Calculated properties

Within r²SCAN with spin–orbit coupling, Y₃Ag₄InS₈ (space group R-3m) is found to have a valence spin splitting of 0.00 meV, a valence spin splitting coefficient α of 0.00 eV Å, a conduction spin splitting of 0.00 meV and a conduction spin splitting coefficient α of 0.00 eV Å.
Within r²SCAN+U, NaCo₂CrF₈ (space group Cmmm) is found to have an energy above hull of 24 meV/atom and a density of 4.00 g/cm³.
Fr2Cu2Cl5 (space group Imma) was studied in r²SCAN+rVV10, where its electrons per atom (filled shells, Cu 3d) equals 9.6, its band centre from the Fermi level (filled shells, Cu 3d) equals -1.72 eV, its electrons per atom (filled shells, Cl 3p) equals 5.6 and its band centre from the Fermi level (filled shells, Cl 3p) equals -3.04 eV.
Fr2KBr3 (space group P-3m1) was studied in r²SCAN+rVV10, where its mean Bader basin volume (Fr) equals 45.6 Å³, its mean Bader basin volume (K) equals 23.1 Å³ and its mean Bader basin volume (Br) equals 48.3 Å³.
Within HSE06, Au₂TeS (space group Cm) is found to have a theoretical least direct gap of 1.64 eV.
LaCu₈Al₄ (space group I4/mmm) was studied in r2SCAN, where its permittivity at 633 nm (ε1) equals -7.5 and its permittivity at 633 nm (ε2) equals 15.
Ba₄As₂S (space group I-42d) was studied in r²SCAN+rVV10, where its bulk modulus equals 35 GPa.
Within r2SCAN, a dilute Te solute in FeB-type TiSi (space group Pnma) (remark: it replaces Si) is found to have a heat of solution at saturation of 2.66 eV and a change of volume of 10.8 Å³ per solute atom.
Within r2SCAN, Y₈CoAl₃ (space group P6₃mc) is found to have an elastic constant (C11) of 102 GPa, an elastic constant (C12) of 40.7 GPa, an elastic constant (C13) of 34.7 GPa, an elastic constant (C33) of 74.6 GPa and an elastic constant (C44) of 42.4 GPa.
F on O's site in Y3ScO6 (space group Cmc21) (site 8b at 0.16 0.01 0.27, in the growth that favours it most) was studied in r²SCAN with HSE06 band edges (remark: further charges may be stable), where its formation energy with Fermi level at valence band top (charge +1) equals -4.35 eV.
Within PET-MAD-S 1.6 (machine-learned potential), molybdenum trioxide (space group P-42₁m) is found to have a highest zone-centre vibration of the computed cell of 986.3 cm⁻¹.
Within r2SCAN, BaSrPuN₃ (space group C2/c) is found to have a net magnetic moment of 0.5 μB per atom.
Na₃LaY₂Se₆ (space group C2/m) was studied in r²SCAN+rVV10, where its hole mass (normal to the ab plane) equals 0.95 m_e, its hole mass (along b) equals 1.4 m_e and its hole mass (along a) equals 1.4 m_e.
Within OFR2, SrIr₂B₂ (space group Fddd) (+4.5% biaxial strain in the (001) plane) is found to have a density of states within about 0.2 eV of the Fermi level of 0.259 states/eV per atom.
Within r²SCAN and r²SCAN+rVV10, KPrSiSe₄ (space group P2₁) is found to have an electronic permittivity of 5.09, an ionic permittivity of 4.75, a refractive index of 2.26, a birefringence of 0.303, a reflectance below the gap of 0.149 and an electronic polarisability of 27.5 Å³ per formula unit.
Ra₂LuPoO₆ (space group Fm-3m) was studied in r2SCAN, where its mean Bader charge (Ra) equals 1.62 e, its mean Bader charge (Lu) equals 2.18 e, its mean Bader charge (Po) equals 2.59 e and its mean Bader charge (O) equals -1.34 e.